Computed values

- LiGaCl3 [Pnma]: r2SCAN shifted to the HSE06 gap direct absorption onset at α = 1 μm⁻¹ 5.16 eV, theoretical E_onset − Eg 0.09 eV, direct absorption onset at α = 10 μm⁻¹ 5.21 eV, α_direct at λ = 589 nm 0.00 per μm, maximum theoretical PV efficiency for a 0.5-micrometer-thick absorber (direct absorption only) 0.0 %
- C4H6N2O4 [P-1]: r2SCAN+rVV10 shifted to the HSE06 gap direct absorption onset at α = 1 μm⁻¹ 4.92 eV, theoretical E_onset − Eg 0.25 eV, direct absorption onset at α = 10 μm⁻¹ 5.43 eV, α_direct at λ = 589 nm 0.00 per μm, maximum theoretical PV efficiency for a 0.5-micrometer-thick absorber (direct absorption only) 0.0 %
- wurtzite BeO [P63mc]: r2SCAN shifted to the HSE06 gap direct absorption onset at α = 1 μm⁻¹ 9.60 eV, theoretical E_onset − Eg 0.02 eV, direct absorption onset at α = 10 μm⁻¹ 9.95 eV, α_direct at λ = 589 nm 0.00 per μm, maximum theoretical PV efficiency for a 0.5-micrometer-thick absorber (direct absorption only) 0.0 %
- C8H18Br4Si2 [P-1]: r2SCAN+rVV10 shifted to the HSE06 gap direct absorption onset at α = 1 μm⁻¹ 5.00 eV, theoretical E_onset − Eg 0.03 eV, direct absorption onset at α = 10 μm⁻¹ 6.12 eV, α_direct at λ = 589 nm 0.00 per μm, maximum theoretical PV efficiency for a 0.5-micrometer-thick absorber (direct absorption only) 0.0 %
- Ca2YSbO6 [R-3]: r2SCAN shifted to the HSE06 gap direct absorption onset at α = 1 μm⁻¹ 6.13 eV, theoretical E_onset − Eg 0.34 eV, direct absorption onset at α = 10 μm⁻¹ 6.48 eV, α_direct at λ = 589 nm 0.00 per μm, maximum theoretical PV efficiency for a 0.5-micrometer-thick absorber (direct absorption only) 0.0 %
- MgAlIO6 [P-31c]: r2SCAN shifted to the HSE06 gap direct absorption onset at α = 1 μm⁻¹ 4.97 eV, theoretical E_onset − Eg 0.25 eV, direct absorption onset at α = 10 μm⁻¹ 5.46 eV, α_direct at λ = 589 nm 0.00 per μm, maximum theoretical PV efficiency for a 0.5-micrometer-thick absorber (direct absorption only) 0.0 %
- TlCaMoCl6 [P-31c]: r2SCAN+U+rVV10 shifted to the HSE06 gap direct absorption onset at α = 1 μm⁻¹ 3.77 eV, theoretical E_onset − Eg 0.09 eV, direct absorption onset at α = 10 μm⁻¹ 3.94 eV, α_direct at λ = 589 nm 0.00 per μm, maximum theoretical PV efficiency for a 0.5-micrometer-thick absorber (direct absorption only) 0.3 %
- NaDyS2 [R-3m]: r2SCAN shifted to the HSE06 gap (remark: 4f levels left out) direct absorption onset at α = 1 μm⁻¹ 4.09 eV, theoretical E_onset − Eg 0.89 eV, direct absorption onset at α = 10 μm⁻¹ 4.13 eV, α_direct at λ = 589 nm 0.00 per μm, maximum theoretical PV efficiency for a 0.5-micrometer-thick absorber (direct absorption only) 0.0 %